{"compound": "AuGa2 on InAlAs2(110)", "method": "r2SCAN with HSE06 band edges", "remark": "this method failed a lab check: a barrier's change between two contacts on one III–V crystal; this method failed a lab check: a barrier's change between two nitrides or other such compounds on Si or Ge", "n-type barrier height [eV]": 0.66, "p-type barrier height [eV]": 0.70}
{"compound": "ZnO(11-20) (P63mc)/ZnS(100) (F-43m)", "method": "r2SCAN+rVV10 with HSE06 band edges", "remark": "this method missed its lab check", "valence-band offset (ZnO minus ZnS) [eV]": -0.46, "conduction-band offset (ZnO minus ZnS) [eV]": -1.35, "experimental value": "the interface of ZnS with ZnO: valence band offset = 1.7 eV (ZnS's edge is the higher, film, 298 K, UPS), conduction band offset = 2.15 eV (ZnS's edge is the higher, film, 298 K, derived from measured valence offset and bandgap difference, UPS plus bandgaps)"}
{"compound": "La3BeInS7(10-10) surface", "space_group": "P63", "system": "terminated by half a plane of In over S", "method": "r²SCAN", "surface energy per unit area [J m-2]": 0.69}
{"compound": "1T-PtTe2", "system": "under biaxial strain of +1% in the (0001) plane", "method": "revTPSS", "remark": "doubtful", "⟨v_F⟩ [10⁵ m/s]": 5.282}
{"compound": "Ag2Al2Te3Se", "space_group": "C2", "method": "r2SCAN+rVV10 and r2SCAN", "vibrational frequency with the highest IR intensity [cm^-1]": 327, "integrated IR intensity (strongest peak) [km/mol]": 560, "IR intensity summed over all modes [km/mol]": 1818, "highest polar LO phonon frequency [cm^-1]": 354}
{"compound": "Ba2MgC6O6N6", "space_group": "R-3", "system": "temp. 600 K", "method": "r²SCAN", "phonon thermal conductivity (κ_ph) [W/mK]": 2.0, "κ_L (isotopically pure) [W/mK]": 2.0, "lattice thermal conductivity κ_L for 100 nm grains [W/mK]": 1.7, "thermal diffusivity of the lattice [mm²/s]": 0.70, "constant-volume volumetric heat capacity ρc_v [MJ/(m³ K)]": 2.84, "heat-capacity-weighted phonon–phonon linewidth in per cent of frequency": 3.9}
{"compound": "chalcopyrite ZnGeN2", "system": "negative charge carriers (e⁻)", "method": "HSE06+SOC", "thermopower S with 1e+18 carriers/cm³ at 900 K [μV K⁻¹]": -440, "thermopower S with 1e+19 carriers/cm³ at 900 K [μV K⁻¹]": -247, "thermopower S with 1e+20 carriers/cm³ at 900 K [μV K⁻¹]": -92}
{"compound": "RaAl(BO3)F2", "space_group": "P-62c", "method": "r²SCAN", "V_zz at the B nucleus [×10²¹ V/m²]": 2.53, "electric field gradient asymmetry η at the boron nucleus": 0.00, "absolute value of eQV_zz/h at the boron nucleus [MHz]": 2.48, "highest NQR transition frequency for B [MHz]": 1.24, "V_zz at the O nucleus [×10²¹ V/m²]": 6.71, "electric field gradient asymmetry η at the oxygen nucleus": 0.31}
{"compound": "BaFeSn3", "space_group": "I4mm", "method": "r²SCAN", "N(E_F) [per eV per atom]": 0.32}
{"compound": "AgSn2SeS3", "space_group": "R-3m", "method": "r2SCAN+rVV10", "calculated band gap including spin-orbit coupling [eV]": 0.00}
{"compound": "NaNb3Te4O16", "space_group": "P21/m", "method": "r²SCAN", "V_zz at the Na nucleus [×10²¹ V/m²]": -0.91, "electric field gradient asymmetry η at the sodium nucleus": 0.29, "absolute value of eQV_zz/h at the sodium nucleus [MHz]": 2.28, "highest NQR transition frequency for Na [MHz]": 1.16}
{"compound": "CaZrN2", "space_group": "R-3m", "system": "temp. 300 K", "method": "r²SCAN", "κ_lat (a axis) [W/mK]": 15, "lattice thermal conductivity along the b axis [W/mK]": 15, "lattice thermal conductivity along [001] [W/mK]": 8.6}